Simulation summary

Zn2SSe in P3m1, #156 was studied in DFT (PBEsol), where its unit cell volume equals 82.83 Å³ and its number of formula units Z equals 1. ZrNbCN in P4mm, #99 was studied in DFT (PBE), where its unit cell volume equals 188.5 Å³ and its number of formula units Z equals 4. Within r2SCAN meta-GGA, GaAl3N2As2 in P1, #1 is found to have a unit cell volume of 125.5 Å³ and a number of formula units Z of 1. Within DFT (PBEsol), ScHf2C3 in P-3m1 is found to have a unit cell volume of 73.98 Å³, a number of formula units Z of 1 and a volume per atom of 12.33 Å³. Within r2SCAN+U, Co2IrO4 in Imma, #74 is found to have a unit cell volume (56 atoms) of 622.2 Å³. Within DFT (PBEsol), Ni4SiGe3 in Pmn21, #31 is found to have a unit cell volume of 204.7 Å³ and a number of formula units Z of 2. Mg2Ni in Fm-3m, #225 was studied in r2SCAN meta-GGA, where its unit cell volume (12 atoms) equals 224.9 Å³. Ga3PAsSb in P3m1 was studied in PBEsol+D3(BJ), where its unit cell volume equals 139.7 Å³, its number of formula units Z equals 1 and its volume per atom equals 23.29 Å³. Within MACE-MPA-0 (machine-learned potential), Y2GeSiO7 in Cm, #8 is found to have a unit cell volume of 307.5 Å³, a number of formula units Z of 2 and a volume per atom of 13.98 Å³. NiMnTiO4 in Imma was studied in r2SCAN meta-GGA, where its unit cell volume equals 303.8 Å³, its number of formula units Z equals 4 and its volume per atom equals 10.85 Å³. Within DFT (PBEsol), Ba3Zr2TiO9 in P4/mmm, #123 is found to have a unit cell volume (Z = 1) of 210.1 Å³ and a volume per atom of 14.00 Å³. 15R-zinc sulfide in R3m, #160 was studied in DFT (PBEsol), where its unit cell volume (hexagonal axes) equals 577.2 Å³ and its number of atoms in the cell equals 30. Within r2SCAN meta-GGA, NaAg3ZrSe4 in P-43m is found to have a unit cell volume (Z = 1) of 251.7 Å³. PaUN2 in P4/mmm, #123 was studied in r2SCAN meta-GGA, where its unit cell volume (4 atoms) equals 59.72 Å³. Within r2SCAN meta-GGA, Cs6Ba2CaI12 in R-3 is found to have a unit cell volume (hexagonal axes) of 3282 Å³ and a number of atoms in the cell of 63. CaCNAs in R3m, #160 was studied in MACE-MPA-0 (machine-learned potential), where its unit cell volume (hexagonal axes, Z = 3) equals 257.1 Å³.